First-principles data

[GGA-PBEsol] CaCd3Zn2N2As2 [Pm, #6] (remark: doubtful: the cell and its end members may not have kept one structure): energy of mixing ΔE_mix (reference states: Ca2ZnNAs and Cd2ZnNAs, both in space group P21/m) = -24.59 meV atom⁻¹